First-principles data

CaAgPb₂ (P4/nmm) / r²SCAN / E_f -0.32 eV atom⁻¹